{"formula": "gamma-magnesium orthogermanate", "case": "H_i", "xc": "DD-RSH-CAM", "(1+/1-) defect level above the top of the valence band [eV]": 5.92, "(1+/1-) defect level below the bottom of the conduction band [eV]": 1.29}
{"formula": "alpha-gallium nitride", "case": "Va_Ga", "xc": "r2SCAN", "(1+/0) defect level above the top of the valence band [eV]": 0.04, "(0/1-) defect level above the top of the valence band [eV]": 0.98, "(1-/2-) defect level above the top of the valence band [eV]": 1.36, "(2-/3-) defect level above the top of the valence band [eV]": 1.74}
{"formula": "2H-MoS2", "sg": "P63/mmc", "case": "Mo vacancy", "xc": "r2SCAN+rVV10 with HSE06 band edges", "(2-/3-) defect level above the top of the valence band [eV]": 1.45, "(2-/3-) defect level below the bottom of the conduction band [eV]": 0.02}
{"formula": "MgCd3O4", "sg": "Pmmm", "case": "Mg_i", "xc": "HSE06", "remark": "further charges may be stable", "(2+/1+) defect level above the top of the valence band [eV]": 1.27, "(2+/1+) defect level below the bottom of the conduction band [eV]": 0.01, "(1+/0) defect level above the top of the valence band [eV]": 1.29, "(1+/0) defect level below the bottom of the conduction band [eV]": 0.00}